Simulation summary

When InAl4AsSb4 in R3m is calculated with r2SCAN, the softest optical mode frequency at q = 0 (negative if unstable) is 32.58 cm-1.
When Sc4CNO2 in I4/mmm is calculated with PBEsol, the softest optical mode frequency at q = 0 (negative if unstable) is 259.8 cm-1, the basal-plane ρ_e-ph at 300 K is 15.12 μΩ-cm, the phonon-limited electrical resistivity ρ_c at 300 K is 14.08 μΩ-cm, the electron-phonon coupling constant λ is 0.264 and the mean free path of electrons at 300 K is 12.96 nm.
We ran r2SCAN on Al2InN4Sc in P-4m2 (P = 2.5 GPa) and found that its softest optical mode frequency at q = 0 (negative if unstable) is 118.6 cm-1.
When AsInS3 in C2/m (lattice parameters set to InSbS3 values) is calculated with rVV10, the softest optical mode frequency at q = 0 (negative if unstable) is -125.9 cm-1.
We ran r2SCAN on orthorhombic copper germanium selenide in Imm2 (+1% isotropic strain within the (001) plane) and found that its softest optical mode frequency at q = 0 (negative if unstable) is 53.36 cm-1.
We ran PET-OMAD-S (machine-learned potential) on Al7P4Sb3 in R3m and found that its softest optical mode frequency at q = 0 (negative if unstable) is 33.96 cm-1, its lattice thermal conductivity at 300 K, averaged over x, y and z is 17.58 W/(m·K), its lattice thermal conductivity κ_⊥ (normal to c) at 300 K is 21.09 W/(m·K), its c-axis phonon thermal conductivity κ_ph at T = 300 K is 10.55 W/(m·K) and its average κ_L at 300 K (isotopically pure) is 17.72 W/(m·K).
We ran PBEsol on AlAs2Ga2P in P3m1 and found that its softest optical mode frequency at q = 0 (negative if unstable) is 39.16 cm-1.
We ran r2SCAN on Ni3Zr5 in P4/mmm and found that its softest optical mode frequency at q = 0 (negative if unstable) is 49.64 cm-1.